First-principles data

| Formula | Method | Remark | S_vib(300 K) [k_B per atom] | Zero-point energy [meV/atom] |
|---|---|---|---|---|
| amorphous B51N35C14 at 2.341 g/cm³ | r2SCAN+rVV10 | a learned potential made the glass | 0.833 | 143 |
| amorphous Si0.5Li0.25Sr0.25O1.38 | r2SCAN+rVV10 | a learned potential made the glass | 2.09 | 86.8 |
| amorphous Si0.63Al0.37O1.81 | r2SCAN+rVV10 | a learned potential made the glass | 1.72 | 99.8 |
| amorphous Se0.57Te0.37Ge0.06 | r2SCAN+rVV10 | a learned potential made the glass | 5.60 | 21.5 |